{"compound": "Y₁₀Pt₅Sb", "space_group": "No. 125", "method": "r2SCAN meta-GGA", "remark": "the magnetic order is undecided", "magnetic moment [μB per formula unit]": 1.0}
{"compound": "mercurous tungstate", "space_group": "No. 15", "method": "HSE06 hybrid DFT", "magnetic moment [μB per formula unit]": 0.00}
{"compound": "ZrFePd4", "space_group": "F-43m", "method": "DFT-LDA", "remark": "another spin order may be lower", "magnetic moment [μB per formula unit]": 3.26}
{"compound": "potassium nitrite", "space_group": "No. 8", "method": "r2SCAN+rVV10", "magnetic moment [μB per formula unit]": 0.00}
{"compound": "Ga₂GeSe", "space_group": "No. 122", "method": "r2SCAN meta-GGA", "magnetic moment [μB per formula unit]": 0.00}
{"compound": "CsCaNpBr₆", "space_group": "No. 163", "method": "r2SCAN+U", "magnetic moment [μB per formula unit]": 4.00}
{"compound": "rock-salt barium sulfide", "space_group": "No. 225", "method": "r2SCAN meta-GGA", "magnetic moment [μB per formula unit]": 0.00}
{"compound": "BaMnAu₂", "space_group": "No. 123", "method": "r2SCAN meta-GGA", "remark": "another spin order may be lower", "magnetic moment [μB per formula unit]": 4.43}
{"compound": "IrCo₂NiGa₄", "space_group": "No. 166", "method": "HSEsol", "remark": "other calculations of this phase find no net moment", "magnetic moment [μB per formula unit]": 2.57}
{"compound": "CaPdZn₄", "space_group": "No. 187", "method": "DFT (PBEsol)", "magnetic moment [μB per formula unit]": 0.00}
{"compound": "Mn3Ge2Te5", "space_group": "P-3m1", "method": "r2SCAN+rVV10", "magnetic moment [μB per formula unit]": 0.00}
{"compound": "NbIBr₃", "space_group": "No. 8", "method": "r2SCAN+rVV10", "magnetic moment [μB per formula unit]": 0.00}
{"compound": "Mg₂SnN", "space_group": "No. 194", "method": "r2SCAN meta-GGA", "magnetic moment [μB per formula unit]": 0.00}
{"compound": "YMg₃N₃", "space_group": "No. 166", "method": "r2SCAN meta-GGA", "magnetic moment [μB per formula unit]": 0.00}
{"compound": "BeF2", "space_group": "I-4", "method": "DFT (PBE)", "magnetic moment [μB per formula unit]": 0.00}
{"compound": "Y₂AuIn", "space_group": "No. 225", "method": "r2SCAN meta-GGA", "magnetic moment [μB per formula unit]": 0.00}